Calculated properties

When sodium hexafluorobismuthate (space group R-3) is calculated with r2SCAN, the incompressibility is 11 GPa.

When InAl2N3 (space group Cmc21) is calculated with r2SCAN+rVV10, the hole effective mass in the heaviest direction is 2.92 m₀, the separation ΔE between the top valence band and the next lower band at the hole band edge is 0.06 eV, the minimum energy separation to the next conduction band for states near the CBM is 2.30 eV and the minimum splitting between the top two valence bands near the VBM is 0.00 eV.

When AgLaLiMg (space group F-43m) is calculated with r2SCAN, the crystal density is 4.84 g/cm3, the energy relative to competing phases is 52 meV/atom, the energy of cohesion is 2.67 eV/atom and the D(E_F) is 0.93 per eV per atom.

When Li2AlMoO4 (space group P2/c) is calculated with r2SCAN+U, the maximum atomic magnetic moment μ_max is 1.47 μ_B, the magnetization is 0.00 T and the energetic preference for ferromagnetism over the lowest-lying alternative ordering is -705 meV per magnetic atom.